Computed values

Au₂MgPd₅ in I4/mmm by r²SCAN → intraband plasma frequency 5.66 eV, rms Fermi velocity ⟨v_F²⟩^(1/2) 5.62 ×10⁵ m/s, product of resistivity and mean free path 10.3 ×10⁻¹⁶ Ω m², ωp,min 5.14 eV, maximum Drude plasma frequency 5.90 eV, resistivity scaling figure of merit ρλ for the best axis 9.12 ×10⁻¹⁶ Ω m²